crystal  space group  theory  result
sphalerite-type cadmium(II) selenide  -  r2SCAN  cell volume V 231.8 Å³; number of atoms in the cell 8
C<sub>15</sub>H<sub>16</sub>ClCuN<sub>3</sub>O<sub>2</sub>  No. 2  r²SCAN+rVV10  cell volume V 715.9 Å³; number of formula units Z 2
Y4SeTe2  R-3m  PBEsol  volume of the unit cell (hexagonal axes) 583.1 Å³; number of atoms in the cell 21
vanadium dioxide fluoride (VO<sub>2</sub>F)  No. 9  r²SCAN+rVV10  unit cell volume 185.3 Å³; number of formula units Z 4
C<sub>2</sub>H<sub>4</sub>N<sub>2</sub>Te<sub>2</sub>  No. 14  HSE06+D3  cell volume (Z = 2) 330.1 Å³
Ga<sub>3</sub>InP<sub>4</sub>  No. 38  SevenNet-0 (machine-learned potential)  conventional cell volume 355.3 Å³; number of formula units Z 2; volume per atom 22.21 Å³
AlBNAs  No. 187  PET-OMat-S+D3(BJ) (machine-learned potential)  unit cell volume 61.40 Å³; number of formula units Z 1
BiHg<sub>2</sub>Br  No. 160  PBE+D3(BJ)  unit cell volume (hexagonal axes) 444.6 Å³; number of atoms in the cell 12
GaCu<sub>2</sub>Sr  No. 166  r2SCAN  unit cell volume (hexagonal axes, 12 atoms) 248.8 Å³
cesium hexachlororhenate(IV) (Cs<sub>2</sub>ReCl<sub>6</sub>)  No. 225  r2SCAN  unit-cell volume 1115 Å³; number of formula units Z 4
PbTl<sub>3</sub>Cs<sub>3</sub>Br<sub>8</sub>  No. 166  r²SCAN+rVV10  unit-cell volume (hexagonal axes, Z = 3) 1934 Å³
ScMg2Cu  P4/nmm  r2SCAN  unit-cell volume (Z = 2) 153.2 Å³
Ga<sub>3</sub>In<sub>3</sub>Sb<sub>5</sub>P  No. 8  PET-OMat-S+D3(BJ) (machine-learned potential)  cell volume V (Z = 2) 724.4 Å³; volume per atom 30.18 Å³
selenium(II) iodide (SeI<sub>2</sub>)  No. 136  rev-vdW-DF2  volume of the conventional unit cell 244.4 Å³; number of atoms in the cell 6
Sn<sub>2</sub>W<sub>12</sub>Ta<sub>18</sub>Cs<sub>3</sub>Sb<sub>4</sub>  No. 12  r²SCAN+rVV10  cell volume (Z = 2) 1922 Å³
HgCd<sub>2</sub>SeTe<sub>2</sub>  No. 44  r2SCAN  cell volume V 398.4 Å³; number of atoms in the cell 12
cobalt thiophosphate (CoPS<sub>3</sub>)  No. 12  vdW-DF2  cell volume 400.2 Å³; number of atoms in the cell 20; volume per atom 20.01 Å³
In<sub>2</sub>KO<sub>3</sub>  No. 139  r2SCAN  unit-cell volume (24 atoms) 424.1 Å³; volume per atom 17.67 Å³
Au<sub>2</sub>Cs<sub>3</sub>Br  No. 123  rMS-RPBEl  volume of the unit cell 282.6 Å³; number of formula units Z 1
Al<sub>2</sub>Ga<sub>2</sub>InAs<sub>5</sub>  No. 119  PBEsol0  unit cell volume 466.8 Å³; number of formula units Z 2
Hf4ZrCu  P4/mmm  MACE-MPA-0 (machine-learned potential)  conventional cell volume (Z = 1) 124.5 Å³
face-centered cubic nickel  -  optB86b-vdW  unit cell volume 42.52 Å³; number of atoms in the cell 4
MnBrCl  No. 12  r²SCAN+U+rVV10  unit cell volume 299.2 Å³; number of formula units Z 4; volume per atom 24.93 Å³
Mo<sub>2</sub>W  No. 69  PET-OMat-S (machine-learned potential)  volume of the unit cell 191.1 Å³; number of atoms in the cell 12
SnBiAgSeS<sub>2</sub>  No. 156  r²SCAN+rVV10  unit cell volume (Z = 1) 141.8 Å³
ZnMgO<sub>2</sub>  No. 156  PBE  volume of the unit cell 98.18 Å³; number of formula units Z 2; volume per atom 12.27 Å³
gallium monosulfide (GaS)  No. 166  SevenNet-0+D3(BJ) (machine-learned potential)  unit-cell volume (hexagonal axes, 12 atoms) 259.9 Å³
RuAlNb  No. 51  r2SCAN  cell volume (24 atoms) 371.7 Å³; volume per atom 15.49 Å³
BiAg<sub>16</sub>Ca<sub>4</sub>Sb<sub>3</sub>  No. 215  PBEsol  volume of the conventional unit cell (Z = 1) 489.3 Å³
ZnCd<sub>3</sub>S<sub>4</sub>  No. 25  vdW-DF-cx  volume of the conventional unit cell (8 atoms) 190.5 Å³; volume per atom 23.81 Å³
PdPtBr4  C2/c  r²SCAN+rVV10  unit cell volume (Z = 4) 610.3 Å³
MoSeTe  No. 6  vdW-DF3-opt1  cell volume 138.8 Å³; number of formula units Z 2